Q: What does r²SCAN+rVV10 give for Rb12Th6Se19 in No. 2?
A: The net magnetic moment is 0.00 μB/formula unit.

Q: What does r2SCAN give for TiFeCo4Si2 in No. 123?
A: The total magnetic moment per formula unit is 8.0 μB.

Task: estimate the r2SCAN result for Ca6Sn2NF in No. 225.
Answer: magnetic moment per formula unit 0.00 μB

Q: What does PBEsol give for KClO3 in No. 62?
A: The magnetic moment is 0.00 μB/formula unit.